crystal	symmetry	method	remark	total spin moment [μB per formula unit]
tetragonal Sn₄OsLi	No. 140	r2SCAN meta-GGA	-	0.00
Be2AlO2N	Cmc21	HSE06 hybrid DFT	-	0.00
hexagonal AgYbGe	No. 189	r2SCAN0	-	1.00
orthorhombic FePtCo₄	No. 25	OFR2	another spin order may be lower	9.92
rhombohedral MoCu₂Br₆	No. 148	HSE06+D3(BJ)	-	2.00
Zr5VAu2	P-4m2	r2SCAN meta-GGA	-	0.00
tetragonal Ga₂Te₅	No. 87	r2SCAN+rVV10	-	0.00
ZnGa2SiO6	Pbcm	r2SCAN meta-GGA	-	0.00
triclinic Ru₂LaNaO₈	No. 1	r2SCAN meta-GGA	-	0.00
monoclinic Pb₃Na₂S₄	No. 15	r2SCAN+rVV10	-	0.00
tetragonal Pd₆FeHf	No. 123	WC	-	4.37
In7As5Te3	Cm	r2SCAN+rVV10	-	0.00
UPtGa	P-62m	HSE06 hybrid DFT	other calculations of this phase find no net moment	2.43
rhombohedral EuKO₂	No. 166	r2SCAN meta-GGA	-	6.0
Cd2ZnSe2S	Cmc21	r2SCAN meta-GGA	-	0.00
YRhP	P-62m	GGA-PBE	-	0.00
hexagonal RaLiF₃	No. 194	r2SCAN meta-GGA	-	0.00
TiCl3F	I41/a	r2SCAN meta-GGA	-	0.00
monoclinic Ga₂₃Ru₈Mg	No. 8	r2SCAN meta-GGA	-	0.00
trigonal Fe₂Te	No. 164	r2SCAN+SOC	-	5.24
ZrSb2	Pnma	r2SCAN meta-GGA	-	0.00
rhombohedral Ag₅Tl₃Te₄	No. 160	GGA-PBE	-	0.00
tetragonal NiW	No. 129	r2SCAN meta-GGA	-	0.00
Eu3FeZn5	R-3	PBE+U	another spin order may be lower	19.92
LaSnBi	Cmcm	r2SCAN meta-GGA	-	0.00
hexagonal PbRhTb	No. 189	r2SCAN meta-GGA	4f moments left out	0.00
Sr10MnRu4O20	I4/m	r2SCAN meta-GGA	the magnetic order is undecided	13.00
monoclinic SnAl₄Hg₂SiAs₈	No. 5	r2SCAN+rVV10	-	0.00
W2Mn3Au	P63/mmc	PBEsol+SOC	another spin order may be lower	1.37
orthorhombic VPaB₄	No. 65	r2SCAN meta-GGA	-	0.00
orthorhombic BiSr	No. 63	r2SCAN meta-GGA	-	0.00
CrSCl	P-31m	r2SCAN+rVV10	-	0.00